We ran r2SCAN on the 121Sb Mössbauer spectrum of ZrTiSbP (P-6m2) and found that its average isomer shift relative to InSb is 1.09 mm/s.

When the 121Sb Mössbauer spectrum of Ti2MnPdSb2 (R3m) is calculated with r2SCAN, the average isomer shift relative to InSb is 2.43 mm/s.

When the 121Sb Mössbauer spectrum of Sb2AsP (Pm) is calculated with r2SCAN+rVV10, the average isomer shift relative to InSb is -3.47 mm/s.

When the 121Sb Mössbauer spectrum of V9Sb7O32 (P-1) is calculated with r2SCAN, the average isomer shift relative to InSb is 7.44 mm/s.